Calculated properties

| compound | symmetry | functional | vibrational entropy S$_{vib}$ at T = 50 K [J/(mol K)] | vibrational entropy S$_{vib}$ at T = 100 K [J/(mol K)] | vibrational entropy S$_{vib}$ at T = 200 K [J/(mol K)] | vibrational entropy S$_{vib}$ at T = 298 K [J/(mol K)] | vibrational entropy S$_{vib}$ at T = 600 K [J/(mol K)] | vibrational entropy S$_{vib}$ at T = 1000 K [J/(mol K)] |
|---|---|---|---|---|---|---|---|---|
| magnesium mercury telluride Mg$_2$HgTe$_3$ | No. 9 | r²SCAN+rVV10 | 58.2 | 118.8 | 204.0 | 259.8 | 361.8 | 437.4 |
| BaNd2MnS5 | I4/mcm | r²SCAN | 38.7 | 115.2 | 234.9 | 315.9 | 467.1 | 580.5 |
| zinc beryllium telluride ZnBeTe$_2$ | No. 8 | r²SCAN+rVV10 | 19.2 | 50.8 | 100.0 | 134.0 | 200.0 | 250.0 |
| CrCa$_2$SbO$_6$ | No. 11 | r²SCAN+U | 6 | 35 | 111 | 179 | 330 | 451 |
| MnP$_2$O$_7$ | No. 4 | r²SCAN+U | 6 | 28 | 83 | 136 | 265 | 379 |
| SmSr$_2$SbO$_6$ | No. 14 | r²SCAN | 18 | 67 | 161 | 235 | 390 | 513 |
| silver nickel palladium oxide Ag$_2$NiPdO$_4$ | No. 10 | r²SCAN+U | 17.6 | 53.6 | 120.8 | 178.4 | 300.0 | 397.6 |
| TlHPO$_3$ | No. 14 | r²SCAN | 31.8 | 64.2 | 110.4 | 145.2 | 220.8 | 286.8 |
| thulium ruthenium oxide Tm$_2$Ru$_2$O$_7$ | No. 227 | r²SCAN | 16 | 56 | 142 | 218 | 383 | 517 |
| MoGdO$_4$Br | No. 2 | r²SCAN | 24.5 | 67.2 | 137.9 | 190.4 | 296.1 | 380.8 |
| calcium cadmium antimonide Ca$_2$CdSb$_2$ | No. 62 | r²SCAN+rVV10 | 33.5 | 86.5 | 161.0 | 208.0 | 294.0 | 357.0 |
| magnesium nickel cobalt oxide MgNiCo$_3$O$_8$ | No. 166 | r²SCAN+U | 6 | 34 | 112 | 191 | 380 | 536 |
| strontium gold telluride SrAu$_2$Te$_2$ | No. 164 | r²SCAN+rVV10 | 61.5 | 126.0 | 205.5 | 254.0 | 340.5 | 404.0 |
| Pa$_2$N$_3$Cl | No. 12 | r²SCAN+rVV10 | 12.6 | 42.0 | 98.4 | 142.8 | 235.2 | 309.0 |
| niobium nickel phosphide Nb$_4$NiP | No. 124 | r²SCAN | 9.0 | 45.0 | 117.0 | 169.2 | 268.8 | 344.4 |
| barium magnesium phosphide Ba$_2$MgP$_2$ | No. 36 | r²SCAN+rVV10 | 23.0 | 64.5 | 131.0 | 176.5 | 261.0 | 324.0 |